DFT results

Within r2SCAN+rVV10 with HSE06 band edges, an oxygen-site vacancy in struvite (NH4MgPO4·6H2O) (site 2a at 0 0.45 0.28, in equilibrium with the phases into which the crystal would decompose) (remark: further charges may be stable) is found to have a defect formation energy ΔH_D,q (q = +2, E_F = E_V) of -3.26 eV and a defect formation energy ΔH_D,q (q = 0, E_F = E_V) of 1.47 eV.

Within r2SCAN+rVV10 with HSE06 band edges, a carbon-on-oxygen substitution in V2O3(SeO3)2 (P21/c, #14) (site 4e at 0.06 0.54 0.84, in the growth that favours it most) (remark: further charges may be stable) is found to have a defect formation energy ΔH_D,q (q = +4, E_F = E_V) of -2.41 eV, a defect formation energy ΔH_D,q (q = +2, E_F = E_V) of 1.49 eV, a defect formation energy ΔH_D,q (q = +1, E_F = E_V) of 3.69 eV and a defect formation energy ΔH_D,q (q = 0, E_F = E_V) of 6.58 eV.

A nitrogen self-interstitial in Y2ScN3 (P-3m1, #164) (in the growth that favours it most) was studied in r2SCAN with HSE06 band edges, where its defect formation energy ΔH_D,q (q = +3, E_F = E_V) equals 3.14 eV, its defect formation energy ΔH_D,q (q = +2, E_F = E_V) equals 2.96 eV, its defect formation energy ΔH_D,q (q = +1, E_F = E_V) equals 3.35 eV, its defect formation energy ΔH_D,q (q = 0, E_F = E_V) equals 4.13 eV and its defect formation energy ΔH_D,q (q = -1, E_F = E_V) equals 5.02 eV.

Interstitial Lu in Lu2Si2O7 (C2/m) (in the growth that favours it most) was studied in r2SCAN with HSE06 band edges (remark: further charges may be stable), where its defect formation energy ΔH_D,q (q = +3, E_F = E_V) equals -7.95 eV, its defect formation energy ΔH_D,q (q = +2, E_F = E_V) equals -3.70 eV and its defect formation energy ΔH_D,q (q = +1, E_F = E_V) equals 1.41 eV.

A sulfur-site vacancy in stibnite Sb2S3 (Pnma, #62) (site 4c at 0.2 0.25 0.31, in the growth that favours it most) was studied in r2SCAN+rVV10 with HSE06 band edges (remark: further charges may be stable), where its defect formation energy ΔH_D,q (q = +2, E_F = E_V) equals -1.12 eV and its defect formation energy ΔH_D,q (q = 0, E_F = E_V) equals 1.19 eV.

An oxygen self-interstitial in cubic Sc2O3 (in the growth that favours it most) was studied in r2SCAN with HSE06 band edges, where its defect formation energy ΔH_D,q (q = 0, E_F = E_V) equals 2.52 eV, its defect formation energy ΔH_D,q (q = -1, E_F = E_V) equals 4.95 eV and its defect formation energy ΔH_D,q (q = -2, E_F = E_V) equals 6.63 eV.

Within r2SCAN with HSE06 band edges, copper on the indium site in AgCuIn2S4 (I-42m, #121) (in the growth that favours it most) is found to have a defect formation energy ΔH_D,q (q = -2, E_F = E_V) of 2.50 eV.

A lutetium self-interstitial in Ba3Lu4O9 (R3, #146) (in the growth that favours it most) was studied in r2SCAN with HSE06 band edges, where its defect formation energy ΔH_D,q (q = +3, E_F = E_V) equals -6.66 eV.

An oxygen-site vacancy in SnO (Pmn21, #31) (in the growth that favours it most) was studied in r2SCAN+rVV10 with HSE06 band edges (remark: further charges may be stable), where its defect formation energy ΔH_D,q (q = +2, E_F = E_V) equals -0.11 eV, its defect formation energy ΔH_D,q (q = +1, E_F = E_V) equals 0.44 eV and its defect formation energy ΔH_D,q (q = 0, E_F = E_V) equals 1.17 eV.

Within r2SCAN with HSE06 band edges, a silicon-on-gallium substitution in α-AgGaO2 (R-3m, #166) (in equilibrium with the phases into which the crystal would decompose) (remark: further charges may be stable) is found to have a defect formation energy ΔH_D,q (q = +1, E_F = E_V) of -0.12 eV and a defect formation energy ΔH_D,q (q = 0, E_F = E_V) of 1.85 eV.

As on P's site in Be2Ge2As3P (C2) (in the growth that favours it most) was studied in r2SCAN with HSE06 band edges, where its defect formation energy ΔH_D,q (q = 0, E_F = E_V) equals -0.02 eV.

Within r2SCAN with HSE06 band edges, interstitial H in CdGa4P4S (R3m) (in the growth that favours it most) is found to have a defect formation energy ΔH_D,q (q = +1, E_F = E_V) of 0.81 eV and a defect formation energy ΔH_D,q (q = -1, E_F = E_V) of 3.42 eV.

Within r2SCAN+rVV10 with HSE06 band edges, a silver self-interstitial in CaAgBi (P63mc, #186) (in the growth that favours it most) is found to have a defect formation energy ΔH_D,q (q = +1, E_F = E_V) of 1.38 eV and a defect formation energy ΔH_D,q (q = 0, E_F = E_V) of 1.51 eV.

S on O's site in Li2O (Pnma) (in the growth that favours it most) was studied in r2SCAN with HSE06 band edges (remark: further charges may be stable), where its defect formation energy ΔH_D,q (q = +1, E_F = E_V) equals 0.82 eV, its defect formation energy ΔH_D,q (q = 0, E_F = E_V) equals 1.94 eV, its defect formation energy ΔH_D,q (q = -1, E_F = E_V) equals 9.05 eV and its defect formation energy ΔH_D,q (q = -2, E_F = E_V) equals 16.36 eV.

Within r2SCAN with HSE06 band edges, a bismuth self-interstitial in tetragonal scheelite BiVO4 (in the growth that favours it most) is found to have a defect formation energy ΔH_D,q (q = +3, E_F = E_V) of -2.85 eV and a defect formation energy ΔH_D,q (q = +1, E_F = E_V) of 2.42 eV.

Within r2SCAN+rVV10 with HSE06 band edges, F on Se's site in trigonal Se (P3121) (in the growth that favours it most) is found to have a defect formation energy ΔH_D,q (q = +1, E_F = E_V) of 0.87 eV, a defect formation energy ΔH_D,q (q = 0, E_F = E_V) of 1.10 eV and a defect formation energy ΔH_D,q (q = -1, E_F = E_V) of 1.89 eV.

Within r2SCAN+rVV10 with HSE06 band edges, an iodine-on-selenium substitution in Te2Se (P63mc, #186) (in the growth that favours it most) is found to have a defect formation energy ΔH_D,q (q = +1, E_F = E_V) of 0.57 eV, a defect formation energy ΔH_D,q (q = 0, E_F = E_V) of 1.37 eV and a defect formation energy ΔH_D,q (q = -1, E_F = E_V) of 2.67 eV.

S on P's site in wurtzite InP (P63mc) (in the growth that favours it most) was studied in r2SCAN+rVV10 with HSE06 band edges, where its defect formation energy ΔH_D,q (q = +1, E_F = E_V) equals -0.68 eV and its defect formation energy ΔH_D,q (q = 0, E_F = E_V) equals 0.79 eV.

Interstitial hydrogen in smirnite (Bi2O2(TeO3)) (in the growth that favours it most) was studied in r2SCAN+rVV10 with HSE06 band edges, where its defect formation energy ΔH_D,q (q = +1, E_F = E_V) equals -1.75 eV and its defect formation energy ΔH_D,q (q = -1, E_F = E_V) equals 4.05 eV.

Within r2SCAN with HSE06 band edges, a vanadium-on-tin substitution in Cu2ZnSnSe4 (I-42m, #121) (in the growth that favours it most) is found to have a defect formation energy ΔH_D,q (q = +1, E_F = E_V) of 1.29 eV, a defect formation energy ΔH_D,q (q = 0, E_F = E_V) of 1.21 eV and a defect formation energy ΔH_D,q (q = -1, E_F = E_V) of 1.84 eV.

Cd vacancy in MgCd3O4 (P-43m) (in the growth that favours it most) was studied in r2SCAN with HSE06 band edges, where its defect formation energy ΔH_D,q (q = +4, E_F = E_V) equals 2.98 eV, its defect formation energy ΔH_D,q (q = +1, E_F = E_V) equals 3.94 eV, its defect formation energy ΔH_D,q (q = -1, E_F = E_V) equals 5.52 eV and its defect formation energy ΔH_D,q (q = -2, E_F = E_V) equals 7.11 eV.

An oxygen-site vacancy in BaPdTeO6 (P312, #149) (in equilibrium with the phases into which the crystal would decompose) was studied in r2SCAN with HSE06 band edges, where its defect formation energy ΔH_D,q (q = +2, E_F = E_V) equals -0.47 eV, its defect formation energy ΔH_D,q (q = +1, E_F = E_V) equals 0.23 eV, its defect formation energy ΔH_D,q (q = 0, E_F = E_V) equals 1.91 eV, its defect formation energy ΔH_D,q (q = -1, E_F = E_V) equals 4.59 eV and its defect formation energy ΔH_D,q (q = -2, E_F = E_V) equals 7.83 eV.

An oxygen-site vacancy in Ca3SbBO3 (P63/mmc, #194) (in the growth that favours it most) was studied in r2SCAN with HSE06 band edges, where its defect formation energy ΔH_D,q (q = +2, E_F = E_V) equals 0.41 eV, its defect formation energy ΔH_D,q (q = +1, E_F = E_V) equals 0.83 eV, its defect formation energy ΔH_D,q (q = 0, E_F = E_V) equals 1.59 eV, its defect formation energy ΔH_D,q (q = -1, E_F = E_V) equals 4.59 eV and its defect formation energy ΔH_D,q (q = -2, E_F = E_V) equals 7.90 eV.

S on F's site in ZnPtF6 (R-3) (in the growth that favours it most) was studied in r2SCAN with HSE06 band edges, where its defect formation energy ΔH_D,q (q = +2, E_F = E_V) equals 1.48 eV, its defect formation energy ΔH_D,q (q = +1, E_F = E_V) equals 1.65 eV, its defect formation energy ΔH_D,q (q = 0, E_F = E_V) equals 3.20 eV and its defect formation energy ΔH_D,q (q = -1, E_F = E_V) equals 6.68 eV.